Calculated properties

With DFT (r2SCAN), we obtain for orthorhombic LaCu2In4 (space group Pnma) a distance to the convex hull of 31 meV per atom, a cohesive energy of 3.38 eV atom⁻¹, a DOS at E_F of 0.31 per eV per atom, a bare electronic specific heat coefficient γ of 5.11 mJ/(mol K²) and a calculated density of 7.96 g/cm^3.

Calculations on tetragonal Tm2CoIn8 (space group P4/mmm) with DFT (r2SCAN) yield a distance to the convex hull of 0.0 meV per atom, a DOS at E_F of 0.37 per eV per atom, a bare electronic specific heat coefficient γ of 9.6 mJ/(mol K²), a calculated density of 8.84 g/cm^3 and a total magnetic moment μ_tot excluding 4f electrons of 0.00 μB per formula unit.

With DFT (r2SCAN), we obtain for tetragonal TiPd5Al4 (space group P4/mmm) a distance to the convex hull of 36 meV per atom, a cohesive energy of 4.78 eV atom⁻¹, a DOS at E_F of 0.45 per eV per atom, a bare electronic specific heat coefficient γ of 10.5 mJ/(mol K²) and a calculated density of 7.88 g/cm^3.

With DFT (r2SCAN), we obtain for triclinic Eu2FeN3 (space group P-1) a distance to the convex hull of 0.0 meV per atom, a cohesive energy of 4.78 eV atom⁻¹, a DOS at E_F of 0.62 per eV per atom, a bare electronic specific heat coefficient γ of 8.82 mJ/(mol K²) and a calculated density of 7.91 g/cm^3.

Calculations on hexagonal Pt2ZrIn (space group P6_3/mmc) with DFT (r2SCAN) yield a distance to the convex hull of 10 meV per atom, a cohesive energy of 5.82 eV atom⁻¹, a DOS at E_F of 0.52 per eV per atom, a bare electronic specific heat coefficient γ of 4.92 mJ/(mol K²), a calculated density of 13.21 g/cm^3 and a ΔH_f (incl. SOC) of -0.940 eV atom⁻¹.

With DFT (r2SCAN), we obtain for ZrNi4Ru (space group F-43m) a distance to the convex hull of 57 meV per atom, a cohesive energy of 5.34 eV atom⁻¹, a DOS at E_F of 1.32 per eV per atom, a bare electronic specific heat coefficient γ of 18.60 mJ/(mol K²) and a calculated density of 9.35 g/cm^3.

With DFT (r2SCAN), we obtain for orthorhombic LiNb4O6 (space group Pmmm) a distance to the convex hull of 101 meV per atom, a cohesive energy of 6.46 eV atom⁻¹, a DOS at E_F of 0.25 per eV per atom, a bare electronic specific heat coefficient γ of 6.4 mJ/(mol K²) and a calculated density of 5.59 g/cm^3.

Calculations on trigonal Sr2RhC2 (space group P-3m1) with DFT (r2SCAN) yield a distance to the convex hull of 0.0 meV per atom, a cohesive energy of 5.14 eV atom⁻¹, a DOS at E_F of 0.56 per eV per atom, a bare electronic specific heat coefficient γ of 6.55 mJ/(mol K²) and a calculated density of 4.79 g/cm^3.